According to r2SCAN+rVV10, tetragonal Mn$_{2}$Au(110) deposited on rhombohedral Al$_{2}$O$_{3}$(0001) has a shortest interatomic distance across the interface of 2.39 angstrom and an interface dipole potential of 0.89 eV.

According to PET-OMat-S (machine-learned potential), tetragonal Mo$_{2}$ZrCN$_{2}$ [I4/mmm, #139] has a mean atomic volume of 11.0 Å³/atom.

At the TM level, monoclinic C$_{10}$H$_{18}$ [P2$_{1}$/c, #14] (under 1 GPa) shows a hole effective mass m$_{h}$* harmonically averaged over directions of 2.448 m_e.

According to r2SCAN + SOC, trigonal Cu$_{2}$ScInO$_{4}$ [P$\bar{3}$m1, #164] (remark: The undoped crystal's own electrons and holes change the coefficient by 10 μV/K or more up to 10¹⁹ per cm³ at 900 K, and the second set's often at heavier doping and lower temperature too. Those values hang on the gap, and on giving electrons and holes the same relaxation time. r2SCAN usually makes a gap too narrow. HSE06 gives these bands a gap of 2.10 eV) has an intrinsic charge-carrier density (n$_{i}$, 600 K) of 1.2e+16 cm^-3 and an intrinsic charge-carrier density (n$_{i}$, 900 K) of 5.9e+17 cm^-3.

At the r2SCAN+rVV10 level, monoclinic C$_{12}$H$_{8}$F$_{2}$N$_{2}$ [P2$_{1}$/c, #14] shows a conduction-band effective mass of 7.00 m_e.

At the Boltzmann equation in r2SCAN+U level, monoclinic Mg$_{2}$Ni$_{3}$O$_{8}$ [C2/m, #12] (temperature: 300) shows a r2SCAN+U direction-averaged lattice thermal conductivity κ$_{L}$ at 300 K of 25.63 W/m-K, a lowest directional κ$_{L}$ at 300 K (r2SCAN+U, phonon BTE) of 15.97 W/m-K, a lattice thermal conductivity anisotropy κ$_{max}$/κ$_{min}$ at 300 K (r2SCAN+U, BTE) of 1.96, a r2SCAN+U BTE mode-averaged phonon linewidth normalized by frequency at 300 K of 0.76 % and a relative contribution of phonon coherences to the lattice thermal conductivity at 300 K (BTE, r2SCAN+U) of 1.39 %.

According to r2SCAN, CsCu2VTe4 [Pma2] has a density of 4.78 g/cm3, an E$_{compound}$ − E$_{competing}$ phases of 23 meV per atom and a cohesive energy E$_{c}$ of 3.31 eV per atom.

According to r2SCAN, orthorhombic Pd$_{2}$Ag$_{5}$Al [Pbam, #55] has a ρλ figure of merit along the worst transport axis of 18.6 ×10⁻¹⁶ Ω m².

At the r2SCAN shifted to the HSE06 gap + SOC level, triclinic Sr$_{2}$Bi$_{4}$Ti$_{5}$O$_{18}$ [P1, #1] shows a principal index of refraction at λ = 589 nm with vibration direction 25° from c of 2.36, a real part of the refractive index at 589 nm with the electric field 15° off the b axis of 2.38 and a n (λ = 589 nm, E at 13° to a) of 2.43.

According to PBEsol, cubic ordered Zr$_{0.5}$Ti$_{0.5}$Ir$_{3}$ [Fm$\bar{3}$m, #225] ([001] axis strained uniaxially by -0.8%) has a mean atomic volume of 14.6 Å³/atom.

According to r2SCAN+rVV10, a random alloy of Zn0.633Cr0.367Te [F-43m] has an average Zn–Te nearest-neighbor distance of 2.64 angstrom and an average Cr–Te nearest-neighbor distance of 2.69 angstrom.

At the r2SCAN + SOC level, Ag2Ga2SeS3 [C2] shows a σ/τ at zero doping and T = 900 K of 0.0015 ×10¹⁸ per Ω m s.

At the r2SCAN+rVV10 level, hexagonal ZrB$_{2}$(0001) deposited on tetragonal FePt(101) shows a separation work of 4.88 J/m2, a shortest interatomic distance across the interface of 2.72 angstrom and a contact potential of -0.05 eV.

At the r2SCAN+rVV10 level, CH7F5N4Zr [Pnma] shows an energy above hull (E$_{hull}$) of 76 meV per atom, a cohesive energy E$_{c}$ of 4.47 eV per atom and a density of 2.46 g/cm3.

At the MACE-MPA-0 (machine-learned potential) level, Hf2ZrVN4 [P3m1] (remark: without LO-TO splitting) shows a highest optical phonon frequency at Γ of 584 cm^-1.

At the r2SCAN with HSE06 band edges level, Se vacancy in Ag2InBSe4 [I-4] (remark: further charges may be stable) shows an ε(0/2+) − E$_{v}$ of 0.35 eV and an E$_{c}$ − ε(0/2+) of 1.16 eV.

At the r2SCAN level, Nd2Ru3Ge5 [Ibam] shows a Nd 5d PDOS per atom integrated over occupied states of 2.2, a centre of gravity of the occupied Nd 5d states with respect to the Fermi energy of -2.76 eV, a Ru 4d PDOS per atom integrated over occupied states of 7.5, a centre of gravity of the occupied Ru 4d states with respect to the Fermi energy of -2.40 eV, a Ge 4s PDOS per atom integrated over occupied states of 1.3 and a centre of gravity of the occupied Ge 4s states with respect to the Fermi energy of -9.05 eV.

According to r2SCAN+rVV10, tetragonal GeO$_{2}$(110) deposited on tetragonal AlGaAs$_{2}$(100) [zincblende (110)] has a separation work of 1.02 J/m2, a shortest interatomic distance across the interface of 1.80 angstrom and an interface dipole potential of 1.71 eV.

According to r2SCAN+U+rVV10 and HSE06, monoclinic CrGe$_{2}$F$_{6}$ [C2/c, #15] has a frequency of the highest polar LO mode of 618 cm^-1.

According to r2SCAN with HSE06 band edges, chalcopyrite BeSnAs$_{2}$ has a p-type doping limit above the VBM of -0.39 eV and a depth of the n-type pinning level below E$_{C}$ of 0.06 eV.

According to r2SCAN+rVV10, cubic Fr$_{2}$AgCmCl$_{6}$ [Fm$\bar{3}$m, #225] has a highest nuclear quadrupole resonance frequency of chlorine of 5.31 MHz.

At the r2SCAN shifted to the HSE06 gap level, rhombohedral BiCdO$_{3}$ [R3, #146] shows a theoretical absorption onset energy minus bandgap of 0.59 eV, a threshold energy for direct absorption of 10 per micrometer of 2.37 eV, a direct-transition absorption coefficient α(589 nm) of 0.00 per μm and an ideal solar cell efficiency for a 0.5 μm thick absorber with direct absorption only of 10.4 %.

According to r2SCAN + SOC, mobile electrons in orthorhombic Zn$_{2}$BeO$_{3}$ [Imm2, #44] has a Seebeck coefficient S at T = 300 K and doping concentration 1e+18 cm⁻³ of -344 uV/K, a Seebeck coefficient S at T = 300 K and doping concentration 1e+19 cm⁻³ of -161 uV/K and a Seebeck coefficient S at T = 300 K and doping concentration 1e+20 cm⁻³ of -46 uV/K.

At the HSE06 level, monoclinic K$_{2}$LiCuCl$_{6}$ [P2$_{1}$/c, #14] shows a theoretical band gap of 1.48 eV.